Nb2Ru2Au (P4/mbm), neutral antisite Nb on the Au sublattice, 30-atom simulation cell, with respect to the elemental phases / r2SCAN / defect formation energy 0.54 eV
GaVO3 (Pnma) / r2SCAN+U / site-resolved magnetic moment (V) 1.53 Bohr magnetons
LiNO3 (R-3c) / r2SCAN / number of electrons in occupied 2p states per N atom 1.8 / occupied N 2p band centre relative to the VBM -7.73 eV / number of electrons in occupied 2p states per O atom 4.5 / occupied O 2p band centre relative to the VBM -3.15 eV
Hf2Mn3SiH3 (R3m), double counting: fixed, bands: r2scan, kelvin: 600 / r2SCAN+DMFT at 600 K with a fixed double counting, paramagnetic / energy gap from paramagnetic DMFT 0.0 eV / maximum persistent local magnetic moment along one axis in the paramagnetic state (DMFT) 1.11 Bohr magnetons / largest DMFT instantaneous on-site magnetic moment (z component) 2.22 Bohr magnetons
Ba3InBi3 (P63/m) / r2SCAN shifted to the HSE06 gap with spin–orbit coupling / calculated absorption onset relative to the band gap 0.31 eV / threshold energy for direct absorption of 10 per micrometer 1.34 eV / direct optical absorption coefficient α at λ = 589 nm 33 per μm / limiting efficiency of a 0.5-micrometre-thick solar cell based on the direct absorption spectrum 21.0 %
PrFe(CN)6·4H2O (Cmcm) / r2SCAN+rVV10 / electron effective mass 6.80 m₀
HgAlBr4 (P-1) / r2SCAN with spin–orbit coupling / r2SCAN-calculated gap including spin-orbit effects 2.67 eV
Nb2FePdSn2 (I-42d) / HSE06 with spin–orbit coupling / σaa/τ at zero doping and T = 600 K 0.0052 ×10¹⁸ per Ω m s / σaa/τ at zero doping and T = 900 K 0.13 ×10¹⁸ per Ω m s / undoped electrical conductivity over relaxation time along the c axis at 600 K 0.0021 ×10¹⁸ per Ω m s / undoped electrical conductivity over relaxation time along the c axis at 900 K 0.053 ×10¹⁸ per Ω m s
Cs2NaGdF6 (Fm-3m) / r2SCAN shifted to the HSE06 gap / threshold energy for direct absorption of 10 per micrometer 9.70 eV / direct optical absorption coefficient α at λ = 589 nm 0.00 per μm / limiting efficiency of a 0.5-micrometre-thick solar cell based on the direct absorption spectrum 0.0 %
ZnGa2GeN4 (I-42m) / PET-OMat-S (machine-learned potential) / VRH shear modulus G 101.5 GPa / Young's modulus E in the Hill approximation 252.0 GPa / elastic stiffness constant C11 247.1 GPa / elastic stiffness constant C12 118.7 GPa / elastic stiffness constant C13 122.2 GPa / elastic stiffness constant C33 244.6 GPa
HfTiIr2 (P4/mmm) / r2SCAN / bulk modulus 231 GPa
La5AuSe8 (I-4) / r2SCAN+rVV10 / E above hull 87 meV per atom / cohesive energy 5.36 eV per atom / crystal density 6.88 g/cc / formation energy with SOC -2.029 eV per atom